{"compound": "SiO2", "space_group": "C222_1", "method": "r2SCAN meta-GGA", "unit-cell volume (24 atoms) [Å³]": 358.7, "volume per atom [Å³]": 14.95}
{"compound": "HoIr2", "space_group": "Fd-3m", "method": "r2SCAN meta-GGA", "conventional cell volume (24 atoms) [Å³]": 423.6}